MoHfS₃Te (P3m1, No. 156), at 2 GPa
functional: N12-SX
density of states within about 0.2 eV of the Fermi level: 0.382 states/eV per atom

AgZr₃C (Cmcm, No. 63)
functional: r2SCAN
volume: 18.4 Å³ per atom

ZrFeSbO₆ (P312, No. 149)
functional: r2SCAN
remark: without LO-TO splitting
highest zone-center phonon: 737 cm⁻¹

CuZn(110) on TiSi2(001) (C49 structure)
functional: r²SCAN+rVV10
work of separation: 2.60 J/m²
work of adhesion (at most twice the metal's surface energy): 2.60 J/m²
contact angle: 52 degrees
spacing: 1.99 Å